{"compound": "orthorhombic Mo₁₃Nb₃", "space_group": "Amm2, no. 38", "method": "HISS", "unit-cell volume (Z = 2) [Å³]": 502.7}
{"compound": "monoclinic InCd₂AgS₄", "space_group": "Cm, no. 8", "method": "DFT-HSE06", "volume of the conventional unit cell [Å³]": 403.2, "number of atoms in the cell": 16}
{"compound": "orthorhombic Co₂LuGe₂", "space_group": "Fmmm, no. 69", "method": "optPBE-vdW", "cell volume (20 atoms) [Å³]": 310.7}
{"compound": "rhombohedral MgPb₄S₅", "space_group": "R3̄m, no. 166", "method": "DFT-r2SCAN", "unit cell volume (hexagonal axes) [Å³]": 744.6, "number of atoms in the cell": 30}
{"compound": "orthorhombic Mg₂Cd₂STe₂Se", "space_group": "Amm2, no. 38", "method": "vdW-DF-cx", "unit cell volume [Å³]": 481.4, "number of atoms in the cell": 16}
{"compound": "Cs2NaGaBr6", "space_group": "Fm-3m", "method": "DFT-r2SCAN", "unit cell volume [Å³]": 1316, "number of atoms in the cell": 40}
{"compound": "monoclinic Ta₂Nb₃Ti₃C₆", "space_group": "Pm, no. 6", "method": "DFT-HSE06", "unit cell volume [Å³]": 166.9, "number of atoms in the cell": 14, "volume per atom [Å³]": 11.92}
{"compound": "VCr2", "space_group": "Cmcm", "method": "PET-OMat-S (machine-learned potential)", "cell volume V [Å³]": 144.8, "number of atoms in the cell": 12}
{"compound": "epsilon-SnAg₃", "space_group": "Pmmn, no. 59", "method": "PET-OMAD-S (machine-learned potential)", "conventional cell volume [Å³]": 144.8, "number of formula units Z": 2}
{"compound": "BeTe", "space_group": "P4/nmm", "method": "r²SCAN+rVV10", "unit cell volume [Å³]": 95.85, "number of atoms in the cell": 4}
{"compound": "orthorhombic In₅GaP₃Sb₃", "space_group": "Pmm2, no. 25", "method": "SevenNet-l3i5 (machine-learned potential)", "unit-cell volume [Å³]": 360.8, "number of formula units Z": 1}
{"compound": "cubic HfCa₆Se₂S₆", "space_group": "Fm3̄m, no. 225", "method": "PET-OMat-S (machine-learned potential)", "unit cell volume [Å³]": 1519, "number of atoms in the cell": 60, "volume per atom [Å³]": 25.32}
{"compound": "hexagonal LiO", "space_group": "P6̄2m, no. 189", "method": "PET-OMat-S (machine-learned potential)", "unit cell volume [Å³]": 101.0, "number of atoms in the cell": 12}
{"compound": "orthorhombic Al₂Sr₂SiO₇", "space_group": "Cmm2, no. 35", "method": "DFT-r2SCAN", "unit cell volume (48 atoms) [Å³]": 649.4}
{"compound": "rhombohedral ThOHBr", "space_group": "R3̄m, no. 166", "method": "DFT (LDA)", "volume of the unit cell (hexagonal axes) [Å³]": 410.4, "number of atoms in the cell": 24}
{"compound": "orthorhombic CdZnCu₄Ge₂Se₈", "space_group": "Amm2, no. 38", "method": "PET-OMat-S (machine-learned potential)", "cell volume [Å³]": 742.9, "number of atoms in the cell": 32}